With r2SCAN meta-GGA, we obtain for SrCu3Si (space group P4/nmm) a reflectivity (450 nm) of 53 %, a reflectivity (550 nm) of 60 %, a reflectivity (633 nm) of 61 % and a reflectivity (650 nm) of 60 %.
With r2SCAN meta-GGA, we obtain for Zr3Pd2Ga4 intermetallic (space group C2/m) a bare conduction-electron plasma energy Ep of 2.92 eV, an unscreened plasma energy (minimum over polarisation directions) of 2.39 eV, a position of the lowest plasmon resonance of 15.73 eV, a solar energy absorption of an opaque layer of 45 %, a visible light transmittance of a 10 nm film of 25 % and a bandwidth of hyperbolic dispersion of 0.00 eV.